First-principles data

Task: estimate the PBEsol+DMFT result for Pt<sub>2</sub>NiAl<sub>4</sub> (space group R-3m, rhombohedral).
Answer: electronic specific heat coefficient 7.371 mJ/(mol K²)

Task: estimate the DFT (r2SCAN) result for Sc<sub>3</sub>MgN (space group Pm, monoclinic).
Answer: convex hull distance ΔE<sub>hull</sub> 61 meV atom⁻¹, cohesive energy (E<sub>coh</sub>) 4.56 eV/atom, total density of states (TDOS) at E<sub>F</sub> 0.59 per eV per atom, band value of the electronic specific heat coefficient 7.00 mJ/(mol K²) and theoretical density 3.03 g/cc

Q: What does DFT (r2SCAN) give for Al<sub>3</sub>O<sub>3</sub>N (space group R-3m, rhombohedral)?
A: The molar heat capacity at constant volume at 50 K is 2.1 J/(mol K), the molar heat capacity at constant volume at 100 K is 19.6 J/(mol K), the molar heat capacity at constant volume at 200 K is 72.8 J/(mol K), the molar heat capacity at constant volume at 298 K is 109.9 J/(mol K), the molar heat capacity at constant volume at 600 K is 153.3 J/(mol K) and the molar heat capacity at constant volume at 1000 K is 166.6 J/(mol K).

Task: estimate the DFT (r2SCAN) result for Ag<sub>9</sub>In<sub>4</sub> with 7/36 of the Ag sublattice occupied by Au and 5/16 of the In sublattice by Ga (remark: it fails the test of stability).
Answer: relative formation volume -5.51 %, enthalpy of formation -0.0809 eV/atom and ΔE vs. competing phases 0.039 eV/atom

Task: estimate the PBEsol+DMFT result for ZrNbGe<sub>2</sub>Sb<sub>2</sub> (space group P4mm, tetragonal) (-1% equibiaxial strain in (001)).
Answer: electronic specific heat coefficient 4.026 mJ/(mol K²)

Task: estimate the PBEsol+DMFT result for a (11-20) slab of Ti<sub>3</sub>Cu<sub>4</sub>Al<sub>2</sub> (space group P-3m1, trigonal) (6.4 Å thin film).
Answer: electronic specific heat coefficient 37.233 mJ/(mol K²)

Task: estimate the r2SCAN+rVV10 result for Y<sub>6</sub>Bi<sub>3</sub>SbTe<sub>2</sub> (space group C2/m, monoclinic).
Answer: convex hull distance ΔE<sub>hull</sub> 6 meV atom⁻¹, cohesive energy (E<sub>coh</sub>) 4.81 eV/atom, total density of states (TDOS) at E<sub>F</sub> 0.31 per eV per atom, band value of the electronic specific heat coefficient 8.6 mJ/(mol K²), theoretical density 7.05 g/cc and formation energy with SOC -1.336 eV/atom

Q: What does DFT (r2SCAN) give for TiCoP (space group Pnma, orthorhombic)?
A: The convex hull distance ΔE<sub>hull</sub> is 0.0 meV atom⁻¹, the cohesive energy (E<sub>coh</sub>) is 5.40 eV/atom, the total density of states (TDOS) at E<sub>F</sub> is 0.17 per eV per atom, the band value of the electronic specific heat coefficient is 1.20 mJ/(mol K²) and the theoretical density is 6.36 g/cc.

Task: estimate the DFT (r2SCAN) result for Eu<sub>3</sub>UO<sub>7</sub> (space group P-1, triclinic).
Answer: convex hull distance ΔE<sub>hull</sub> 0.0 meV atom⁻¹, cohesive energy (E<sub>coh</sub>) 6.31 eV/atom, total density of states (TDOS) at E<sub>F</sub> 0.95 per eV per atom, band value of the electronic specific heat coefficient 24.6 mJ/(mol K²), theoretical density 8.04 g/cc and formation energy with SOC -3.443 eV/atom

Q: What does DFT (r2SCAN) give for Ba<sub>3</sub>Pb<sub>5</sub> (space group Cmcm, orthorhombic)?
A: The convex hull distance ΔE<sub>hull</sub> is 5 meV atom⁻¹, the cohesive energy (E<sub>coh</sub>) is 3.20 eV/atom, the total density of states (TDOS) at E<sub>F</sub> is 0.52 per eV per atom, the band value of the electronic specific heat coefficient is 9.76 mJ/(mol K²), the theoretical density is 8.05 g/cc and the formation energy with SOC is -0.715 eV/atom.
Experiment gives Ba3Pb5 (Cmcm) a density of 8.39 g/cm³ (Pu3Pd5 type, X-ray diffraction).

Task: estimate the r2SCAN+rVV10, harmonic result for ordered In<sub>0.2</sub>Al<sub>0.8</sub>N (space group Cmc2<sub>1</sub>, orthorhombic).
Answer: upper-to-lower edge frequency ratio of the lowest phonon band gap (r2SCAN, 1 if no gap) 1.04, phonon zero-point energy computed with the r2SCAN functional 91.3 meV atom⁻¹ and phonon entropy at 298 K calculated with r2SCAN 24.6 J/(mol K)

Task: estimate the DFT (r2SCAN) result for Lu<sub>2</sub>OsAg (space group Fm-3m, cubic).
Answer: convex hull distance ΔE<sub>hull</sub> 54 meV atom⁻¹, cohesive energy (E<sub>coh</sub>) 5.26 eV/atom, total density of states (TDOS) at E<sub>F</sub> 0.52 per eV per atom, band value of the electronic specific heat coefficient 4.92 mJ/(mol K²), theoretical density 13.61 g/cc and formation energy with SOC -0.348 eV/atom

Task: estimate the DFT (r2SCAN) result for Sr<sub>2</sub>PtAu (space group P4/mmm, tetragonal).
Answer: convex hull distance ΔE<sub>hull</sub> 70 meV atom⁻¹, cohesive energy (E<sub>coh</sub>) 3.98 eV/atom, total density of states (TDOS) at E<sub>F</sub> 0.46 per eV per atom, band value of the electronic specific heat coefficient 4.32 mJ/(mol K²), theoretical density 9.04 g/cc and formation energy with SOC -0.760 eV/atom

Q: What does DFT (r2SCAN) give for EuRh<sub>6</sub>Si<sub>4</sub> (space group P-6m2, hexagonal)?
A: The convex hull distance ΔE<sub>hull</sub> is 0.0 meV atom⁻¹, the cohesive energy (E<sub>coh</sub>) is 5.83 eV/atom, the total density of states (TDOS) at E<sub>F</sub> is 0.64 per eV per atom, the band value of the electronic specific heat coefficient is 16.6 mJ/(mol K²) and the theoretical density is 9.14 g/cc.

Task: estimate the PBEsol+DMFT result for HfZrMoN<sub>3</sub> (space group P6<sub>3</sub>mc, hexagonal).
Answer: electronic specific heat coefficient 9.210 mJ/(mol K²)

Q: What does DFT (r2SCAN) give for Sc<sub>2</sub>Ni<sub>3</sub>IrSi<sub>4</sub> (space group P-4m2, tetragonal)?
A: The convex hull distance ΔE<sub>hull</sub> is 0.0 meV atom⁻¹, the cohesive energy (E<sub>coh</sub>) is 5.67 eV/atom, the total density of states (TDOS) at E<sub>F</sub> is 0.37 per eV per atom, the band value of the electronic specific heat coefficient is 8.8 mJ/(mol K²), the theoretical density is 6.76 g/cc and the formation energy with SOC is -0.881 eV/atom.

Task: estimate the DFT (r2SCAN) result for ScAu<sub>2</sub>Zn<sub>2</sub> (space group I4/mmm, tetragonal).
Answer: convex hull distance ΔE<sub>hull</sub> 52 meV atom⁻¹, cohesive energy (E<sub>coh</sub>) 3.26 eV/atom, total density of states (TDOS) at E<sub>F</sub> 0.37 per eV per atom, band value of the electronic specific heat coefficient 4.30 mJ/(mol K²), theoretical density 10.66 g/cc and formation energy with SOC -0.520 eV/atom

Q: What does DFT (r2SCAN) give for La<sub>2</sub>MnRh<sub>3</sub>Ge<sub>4</sub> (space group P-4m2, tetragonal)?
A: The convex hull distance ΔE<sub>hull</sub> is 49 meV atom⁻¹, the cohesive energy (E<sub>coh</sub>) is 5.13 eV/atom, the total density of states (TDOS) at E<sub>F</sub> is 0.60 per eV per atom, the band value of the electronic specific heat coefficient is 14.1 mJ/(mol K²) and the theoretical density is 8.17 g/cc.

Q: What does r2SCAN, quasi-harmonic to first order, at constant pressure, with the electrons' part, if any give for PtZn<sub>3</sub> (space group I4/mmm, tetragonal)?
A: The constant-pressure heat capacity C<sub>p</sub> at 300 K computed with the r2SCAN functional is 100.0 J/(mol K).

Q: What does r2SCAN, harmonic, at constant volume give for Cu<sub>2</sub>GeS<sub>3</sub> (space group Imm2, orthorhombic)?
A: The harmonic phonon specific heat C<sub>ph</sub> at 298 K using the r2SCAN functional is 135.6 J/(mol K).
In the lab, Cu2GeS3 (high-temperature, F-43m) shows a heat capacity of 151 J/(mol K) (300 K).

Q: What does DFT (r2SCAN) give for Ba2MgAg4Zn3 (space group P-4m2)?
A: The convex hull distance ΔE<sub>hull</sub> is 67 meV atom⁻¹, the cohesive energy (E<sub>coh</sub>) is 2.36 eV/atom, the total density of states (TDOS) at E<sub>F</sub> is 0.48 per eV per atom, the band value of the electronic specific heat coefficient is 11.4 mJ/(mol K²) and the theoretical density is 6.41 g/cc.

Q: What does r2SCAN, harmonic give for Ga<sub>2</sub>MoO<sub>6</sub> (space group P4<sub>2</sub>/mnm, tetragonal)?
A: The upper-to-lower edge frequency ratio of the lowest phonon band gap (r2SCAN, 1 if no gap) is 1.01, the phonon zero-point energy computed with the r2SCAN functional is 70.8 meV atom⁻¹ and the phonon entropy at 298 K calculated with r2SCAN is 159.3 J/(mol K).

Q: What does DFT (r2SCAN) give for Pd4Ag7Au (space group P-1)?
A: The convex hull distance ΔE<sub>hull</sub> is 9 meV atom⁻¹, the cohesive energy (E<sub>coh</sub>) is 3.41 eV/atom, the total density of states (TDOS) at E<sub>F</sub> is 0.30 per eV per atom, the band value of the electronic specific heat coefficient is 8.6 mJ/(mol K²), the theoretical density is 11.62 g/cc and the formation energy with SOC is -0.083 eV/atom.

Task: estimate the PBEsol+DMFT result for Pd<sub>5</sub>SnGe (space group P4/mmm, tetragonal).
Answer: electronic specific heat coefficient 3.066 mJ/(mol K²)